DFT results

DFT-r2SCAN run on BaSiP2 (space group C2/c) finished: r2SCAN band gap without spin-orbit coupling = 1.01 eV